First-principles data

compound; symmetry; functional; remark; result
tetragonal gallium antimonide; #123; PET-OMAD-S (machine-learned potential); -; "unit cell volume (2 atoms) 45.79 Å³; volume per atom 22.90 Å³"
orthorhombic HZnOF; #62; HSE06 hybrid DFT; -; "unit cell volume 153.3 Å³; number of formula units Z 4"
YF3; Pm-3m; PET-MAD-S 1.6 (machine-learned potential); -; "unit cell volume (4 atoms) 82.15 Å³; volume per atom 20.54 Å³"
hexagonal YKO₂; #194; r2SCAN meta-GGA; -; "unit cell volume 128.1 Å³; number of atoms in the cell 8"
tetragonal ordered Hf₀.₅Ti₀.₅Au; #99; HSE06 hybrid DFT; -; "unit cell volume 72.25 Å³; number of atoms in the cell 4; volume per atom 18.06 Å³"
chlorothiazide form I (C₇H₆ClN₃O₄S₂); -; PET-OMAD-S+D3(BJ) (machine-learned potential); -; unit cell volume (Z = 1) 253.7 Å³
rhombohedral molybdenum triboride; #166; r2SCAN meta-GGA; -; "unit cell volume (hexagonal axes) 219.4 Å³; number of atoms in the cell 24; volume per atom 9.140 Å³"
hexagonal ordered Na₀.₅Li₀.₅S; #194; PBEsol+D3(BJ); -; "unit cell volume 144.7 Å³; number of atoms in the cell 8"
tetragonal FeLiF₆; #102; r2SCAN+U; -; "unit cell volume 183.5 Å³; number of atoms in the cell 16"
NbWSiP; Imm2; HSE06 hybrid DFT; -; "unit cell volume 121.8 Å³; number of atoms in the cell 8"
tetragonal MoPO₅; #85; r2SCAN meta-GGA; -; "unit cell volume 163.1 Å³; number of atoms in the cell 14"
KVO3; Pbcm; r2SCAN+rVV10; -; unit cell volume (20 atoms) 303.8 Å³
orthorhombic TiTa₃Si₄; #36; HSE12s+SOC; -; unit cell volume (32 atoms) 476.8 Å³
YNb2Ge2; I4/mmm; HSE06 hybrid DFT; -; "unit cell volume 194.2 Å³; number of formula units Z 2"
Ir2ZnAl; Pm-3m; MACE-MPA-0 (machine-learned potential); -; "unit cell volume 219.5 Å³; number of atoms in the cell 16"
tetragonal PbSn₃Si₂; #119; DFT (PBEsol); doubtful: it relaxed to a cell whose proportions differ from the given one's by over 8%; unit cell volume (Z = 2) 363.4 Å³
tetragonal Ti₃Sr₂BaO₉; #123; r2SCAN meta-GGA; -; "unit cell volume 183.7 Å³; number of atoms in the cell 15"
hexagonal PtSc₅Sb₃; #193; MACE-MPA-0 (machine-learned potential); -; unit cell volume (Z = 2) 391.4 Å³
cubic AlRu₇; #225; r2SCAN meta-GGA; -; unit cell volume (Z = 4) 436.5 Å³
alpha-iron; -; DFT (PBE); -; unit cell volume (2 atoms) 22.72 Å³
monoclinic Hf₂PtS₅; #12; r2SCAN+rVV10; -; unit cell volume (160 atoms) 3546 Å³
orthorhombic Mg₂RaS₃; #71; HSE06 hybrid DFT; -; "unit cell volume (Z = 2) 285.1 Å³; volume per atom 23.76 Å³"
monoclinic Sc₂YN₃; #11; r2SCAN meta-GGA; -; "unit cell volume (12 atoms) 149.8 Å³; volume per atom 12.48 Å³"
monoclinic Al₃B₅N₄P₄; #8; optB88-vdW; -; "unit cell volume 387.1 Å³; number of formula units Z 2"
monoclinic CdBe₂Se₃; #9; SevenNet-l3i5 (machine-learned potential); -; unit cell volume (24 atoms) 501.5 Å³
tetragonal Ta₄MgC₅; #87; r2SCAN meta-GGA; -; unit cell volume (Z = 2) 221.4 Å³
CrSnF7; C2221; r2SCAN+U+rVV10; -; "unit cell volume 433.1 Å³; number of formula units Z 4"
Sc3RhIn3Ge2; P-62m; r2SCAN meta-GGA; -; "unit cell volume (9 atoms) 178.2 Å³; volume per atom 19.80 Å³"
orthorhombic GaAuZr₂; #47; OFR2; -; "unit cell volume 74.79 Å³; number of formula units Z 1"
cubic CuLi₂As; #216; r2SCAN+rVV10; -; "unit cell volume 206.9 Å³; number of atoms in the cell 16"
B1 silicon carbide; -; DFT-LDA; -; "unit cell volume 63.81 Å³; number of formula units Z 4"
tetragonal AlB₂N₃; #115; HSE06 hybrid DFT; -; unit cell volume (Z = 2) 86.27 Å³